DFT results

When LiRhAl₃ in Cmcm is calculated with r2SCAN+rVV10, quasi-harmonic to first order, at constant pressure, with the electrons' part, if any, the heat capacity at constant pressure at room temperature (r2SCAN) is 109.5 J/(mol K).